{"compound": "CrSbS3", "space_group": "Pnma", "method": "r2SCAN+rVV10", "net magnetization [μB per atom]": 0.60}
{"compound": "LiTlHPO3", "space_group": "C2", "system": "N on O's site, site 4c at 0.15 0.56 0.59", "method": "r2SCAN+rVV10 with HSE06 band edges", "remark": "further charges may be stable", "E_ZPL (electron capture, initial charge 0) [eV]": 3.26, "E_rel (e⁻ capture at q = 0) [eV]": 0.87, "average phonon energy for electron capture in charge state 0 [meV]": 72, "classical electron capture barrier for charge state 0 [eV]": 1.63, "luminescence peak if a centre of charge 0 captures an electron radiatively [eV]": 2.39, "emission FWHM at 300 K for electron capture in charge state 0 [eV]": 0.63}